DFT results

WC run on Mg6CuAg (I4/mmm) finished: electronic DOS in a window of about ±0.2 eV centered on the Fermi energy = 0.325 states/eV per atom
DFT-HSE06 run on BaAg2SiTe3Se (#8) finished: calculated VBM–CBM gap = 0.9 eV
DFT-r2SCAN run on Ac3Pt4Si2 (#12) finished: N(E_F) = 0.55 per eV per atom
PBE0 run on Cu4Zn2Si2Se5S3 (#1), +4.5% shear, axes [001] and [100] finished: calculated smallest direct gap = 2.764 eV
DFT-r2SCAN run on La2Rh4Sb3 (#64) finished: mean ε2 over 800–2500 nm (interband only, no Drude term) = 32
r2SCAN+rVV10 run on Ag2ZnSnTe3S (#8), at a temperature of 300 K finished: lattice component of thermal conductivity (κ_l) = 0.98 W/(m K), isotopically pure lattice thermal conductivity = 0.99 W/(m K), lattice thermal conductivity κ_L for 100 nm grains = 0.72 W/(m K), lattice thermal diffusivity = 0.72 mm²/s, volumetric specific heat at constant volume = 1.37 MJ/(m³ K), C_v-weighted anharmonic phonon linewidth as % of frequency = 5.0
r2SCAN+rVV10 run on RbAl2Br8 (#12) finished: CIELAB lightness L* = 35, CIE a* = 25, yellowness (b*) = 10, chroma C* = 27
DFT-r2SCAN run on CaRh2Ga2 (#127) finished: ε_1 at 633 nm = 0.10, ε″(633 nm) = 17
r2SCAN + spin-orbit coupling run on RbHgScF6 (P312) finished: valence-band spin splitting = 27 meV, CB spin splitting = 0.00 meV
HSE06+BSE run on Cs2CdTiO4 (#82) finished: binding energy of the lowest zero-momentum exciton = 0.790 eV, spectral position of the lowest-energy bright exciton = 4.084 eV, strong-absorption edge at α = 10 × 10⁴ cm⁻¹ = 3.964 eV, power reflection coefficient at 589 nm = 10.30 %, refractive index n (λ = 589 nm) = 1.945
DFT-PBEsol run on CoCuAuNi2 (#99), superlattice with 1/1 periodicity finished: volumetric mass density = 12.11 g/cm3, mean NN distance = 2.483 Å, cell parameter a = 2.649 Å, cell length c = 17.07 Å, mean nearest-neighbour (NN) distance of gold for a coordination number of 12 = 2.677 Å, mean nearest-neighbour (NN) distance of copper for a coordination number of 12 = 2.522 Å
r2SCAN+rVV10 run on K2TeBr4 (I4/mmm) finished: Te–Br nearest-neighbor distance = 2.76 Å, K–Br nearest-neighbor distance = 3.40 Å